Compound  Space group  Case  Functional  Result
Nb4AuC2Sb  P-6m2  -  DFT (r2SCAN)  shear modulus 86.6 GPa; Young's modulus 225 GPa; Poisson ratio 0.30; density 9.59 g/cm³; hydrostatic bulk modulus 185 GPa; universal anisotropy index 0.30
NaTbS2  R-3m  -  DFT (r2SCAN)  electronic permittivity 4.83; ionic permittivity 8.12; refractive index 2.20; birefringence 0.274; reflectance below the gap 0.140; electronic polarisability 12.2 Å³ per formula unit
YAuTe2  Cm, #8  -  r²SCAN+rVV10  mean Bader basin volume (Y) 15.8 Å³; mean Bader basin volume (Au) 26.3 Å³; mean Bader basin volume (Te) 38.6 Å³
BaCo2Si2O7  C2/c, #15  evaluated at temperature T = 600 K  r²SCAN+U  lattice thermal conductivity 1.2 W/(m K); isotopically pure lattice thermal conductivity 1.2 W/(m K); lattice thermal conductivity in 100 nm grains 1.1 W/(m K); lattice thermal diffusivity 0.42 mm²/s; isochoric heat capacity 2.78 MJ/(m³ K); heat capacity weighted anharmonic linewidth percent of frequency 6.8
MnP-type WP  Pnma  -1% uniaxial strain along [100]  DFT (r2SCAN)  longest distance from P to its first shell of neighbours 2.781 Å; mean transverse strain 0.278 %
LaNiRuB2  I-4m2  (101) surface, ending in B over Ru  DFT (r2SCAN)  work function 4.63 eV
YCoRuGa2  I-4m2, #119  -  DFT (r2SCAN)  volume 17.0 Å³/atom
Ga3AlN3Sb  Cm  +2.4% biaxial strain in the (001) plane  DFT (r2SCAN)  lowest optical phonon at the zone centre (negative if imaginary) 112.1 cm⁻¹